Computed values

When monoclinic CaIrZnGa (space group C2/m, #12) is calculated with DFT (r2SCAN), the second-order elastic constant C44 is 57.2 GPa, the second-order elastic constant C55 is 28.3 GPa, the second-order elastic constant C66 is 37.3 GPa, the second-order elastic constant C15 is -9.2 GPa, the second-order elastic constant C25 is 0.5 GPa and the second-order elastic constant C35 is 13.2 GPa.
We ran DFT (r2SCAN) on trigonal La2Au6Al (space group P-3m1, #164) and found that its second-order elastic constant C11 is 124 GPa, its second-order elastic constant C12 is 73.9 GPa, its second-order elastic constant C13 is 92.2 GPa, its second-order elastic constant C33 is 138 GPa, its second-order elastic constant C44 is 29.5 GPa and its second-order elastic constant C14 is 8.3 GPa.
We ran r2SCAN+rVV10 on La6GeSe5 (space group C2/m) and found that its second-order elastic constant C46 is 26.3 GPa.
When monoclinic Mn2PdO6 (space group C2/m, #12) is calculated with r2SCAN+U+rVV10, the second-order elastic constant C11 is 121 GPa, the second-order elastic constant C12 is 55.1 GPa, the second-order elastic constant C13 is 99.6 GPa, the second-order elastic constant C22 is 344 GPa, the second-order elastic constant C23 is 50.4 GPa and the second-order elastic constant C33 is 139 GPa.
We ran r2SCAN+U on monoclinic BaYFe4O7 (space group P21, #4) and found that its second-order elastic constant C11 is 150 GPa, its second-order elastic constant C12 is 106 GPa, its second-order elastic constant C13 is 78.1 GPa, its second-order elastic constant C22 is 182 GPa, its second-order elastic constant C23 is 102 GPa and its second-order elastic constant C33 is 165 GPa.
When triclinic C10H15Br2N3Zn (space group P-1, #2) is calculated with r2SCAN+rVV10, the second-order elastic constant C45 is 0.1 GPa, the second-order elastic constant C46 is -0.1 GPa and the second-order elastic constant C56 is 1.6 GPa.
When tetragonal Ba2CaO2F2 (space group I4/mmm, #139) is calculated with DFT (r2SCAN), the second-order elastic constant C11 is 142 GPa, the second-order elastic constant C12 is 29.1 GPa, the second-order elastic constant C13 is 33.8 GPa, the second-order elastic constant C33 is 143 GPa, the second-order elastic constant C44 is 13.5 GPa and the second-order elastic constant C66 is 41.8 GPa.
When monoclinic Ba2ZnSn (space group P21/m, #11) is calculated with DFT (r2SCAN), the second-order elastic constant C44 is 23.2 GPa, the second-order elastic constant C55 is 11.0 GPa, the second-order elastic constant C66 is 16.6 GPa, the second-order elastic constant C15 is -0.7 GPa, the second-order elastic constant C25 is -1.5 GPa and the second-order elastic constant C35 is 0.1 GPa.